First-principles data

r²SCAN gives monoclinic K₂CuGaF₆ in C2/m, #12 a conventional cell volume of 359.9 Å³ and a number of formula units Z of 2.
r²SCAN predicts that tetragonal Sr₂AlO₄ in I4/mmm, #139 has a unit cell volume (14 atoms) of 179.4 Å³.
r2SCAN+rVV10 gives 1T-Ta₂CS₂ in P-3m1, #164 a volume of the conventional unit cell (5 atoms) of 80.10 Å³ and a volume per atom of 16.02 Å³.
GGA-PBEsol gives cubic Ti₃ZnO in Pm-3m, #221 a cell volume of 66.30 Å³ and a number of formula units Z of 1.
r2SCAN+U+rVV10 predicts that KSrMn2Br8 in P-3 has a volume of the unit cell (Z = 1) of 407.4 Å³.
PET-OMat-S (machine-learned potential) gives OsRu3P8 in C2/m a volume of the unit cell of 355.0 Å³, a number of atoms in the cell of 24 and a volume per atom of 14.79 Å³.
GGA-PBEsol predicts that trigonal CrFeSeTe in P3m1, #156 has a volume of the conventional unit cell (Z = 1) of 68.44 Å³.
PET-OMAD-S+D3(BJ) (machine-learned potential) predicts that orthorhombic MgHgZn₂Te₄ in Aem2, #39 has a unit cell volume of 949.4 Å³ and a number of formula units Z of 4.
r2SCAN+D3(BJ) gives triclinic C₁₂H₂₄N₂Se₂ in P-1, #2 a cell volume of 364.8 Å³ and a number of atoms in the cell of 40.
PET-OMat-S (machine-learned potential) predicts that BaCuSi in P-6m2 has a unit-cell volume (Z = 1) of 76.21 Å³.
r²SCAN predicts that tetragonal Sc₃MgGa₂ in P4/mmm, #123 has a cell volume of 119.8 Å³ and a number of atoms in the cell of 6.
HSE gives monoclinic K₆Co₄O₁₁ in C2/m, #12 a cell volume V of 755.2 Å³, a number of atoms in the cell of 42 and a volume per atom of 17.98 Å³.
r²SCAN gives Nb2PtAl in F-43m a unit cell volume (16 atoms) of 263.0 Å³.
LDA gives Ga4SnBi2Se in I-42m a volume of the unit cell of 449.7 Å³, a number of atoms in the cell of 16 and a volume per atom of 28.11 Å³.
PET-OMat-S (machine-learned potential) gives orthorhombic Pb₂SeTe in Pmm2, #25 a volume of the unit cell of 133.1 Å³, a number of formula units Z of 1 and a volume per atom of 33.26 Å³.
r²SCAN predicts that PtF4 in Fdd2 has a conventional cell volume of 509.6 Å³, a number of formula units Z of 8 and a volume per atom of 12.74 Å³.
HSEsol predicts that monoclinic CaSb₂O₄ in C2/m, #12 has a cell volume (28 atoms) of 463.4 Å³.
r²SCAN predicts that tetragonal PdTl₂ in I4/mcm, #140 has a unit cell volume of 270.4 Å³, a number of atoms in the cell of 12 and a volume per atom of 22.54 Å³.
r2SCAN+D3(BJ) predicts that Sc4TeSe3Cl4 in Fmm2 has a cell volume of 1229 Å³ and a number of atoms in the cell of 48.
GGA-PBEsol gives orthorhombic YCdAl in Cmcm, #63 a cell volume of 265.2 Å³ and a number of atoms in the cell of 12.
r²SCAN gives fluorite-type CoSi2 in Fm-3m a conventional cell volume (12 atoms) of 150.2 Å³.
rigid-ion Morse (force field) predicts that anatase-type SnO₂ has a unit cell volume of 158.7 Å³ and a number of formula units Z of 4.
optB88-vdW gives orthorhombic HfSe₅ in Cmcm, #63 a cell volume V of 638.6 Å³ and a number of atoms in the cell of 24.
GGA-PBEsol gives tetragonal ordered Mg₀.₂₅Cd₀.₇₅Te in I-42m, #121 a conventional cell volume of 544.0 Å³, a number of atoms in the cell of 16 and a volume per atom of 34.00 Å³.